Formula	Space group	System	Functional	Result
ScPtPd2	P4/mmm	at 10 GPa	HSE06	average volume per atom 15 A^3/atom
trigonal AcCuP2Zn	P3m1	-	r2SCAN	Ac-site Vzz -6.78 ×10²¹ V/m²; (Vxx − Vyy)/Vzz at the Ac site 0.00; Cu-site Vzz 2.57 ×10²¹ V/m²; (Vxx − Vyy)/Vzz at the Cu site 0.00; modulus of the copper nuclear quadrupole coupling e²Qq/h 13.6 MHz; highest-frequency Cu NQR line 6.82 MHz
orthorhombic F3NaTl2	Immm	-	r²SCAN+rVV10	me*[100] 0.15 m_e; electron effective mass along the b axis 0.56 m_e; electron effective mass along c 2.2 m_e
orthorhombic Ag3PTe4	Pmn21	-	HSE06	theoretical bandgap energy 0.7 eV
rhombohedral CaGaRhSr	R3m	-	r²SCAN+rVV10	Sr 4d partial density of states at the Fermi level per eV per Sr atom 0.58; Ca 3d partial density of states at the Fermi level per eV per Ca atom 0.38; Rh 4d partial density of states at the Fermi level per eV per Rh atom 0.44; Ga 4s partial density of states at the Fermi level per eV per Ga atom 0.070; Ga 4p partial density of states at the Fermi level per eV per Ga atom 0.65
LaMg2In3	P63/mmc	-	r2SCAN	imaginary part of the dielectric constant due to interband transitions at 0.5 eV 88; imaginary part of the dielectric constant due to interband transitions at 0.75 eV 64; imaginary part of the dielectric constant due to interband transitions at 1 eV 44; imaginary part of the dielectric constant due to interband transitions at 1.25 eV 30; imaginary part of the dielectric constant due to interband transitions at 1.5 eV 39; imaginary part of the dielectric constant due to interband transitions at 2 eV 24
GaAl3P4	P3m1	Si on P's site	r²SCAN, against HSE06's band edges	depth of the impurity acceptor level above the top of the valence band 0.72 eV; deepest defect level measured from the nearest band edge 0.72 eV
trigonal NbS2Se2Sn	P-3m1	(0001) biaxial strain, ε = +2.4%	HSE06+D3(BJ)	min. optical phonon freq. at Γ (imag. as negative) 38.89 cm-1
monoclinic F2H4O	P21/c	-	r²SCAN+rVV10	dE_g/dP 124 meV/GPa; theoretical derivative of the band gap with respect to ln V -2.08 eV; theoretical slope of the minimum direct gap vs. ln(V/V0) -1.76 eV; hydrostatic bulk modulus 16.8 GPa
orthorhombic CoCrP (210) surface	Pnma	-	r2SCAN	adsorption energy of COOH calculated with the r²SCAN functional -1.68 eV; adsorption energy of HCOO calculated with the r²SCAN functional -2.22 eV; adsorption energy of COOH relative to that of HCOO at the r²SCAN level 0.538 eV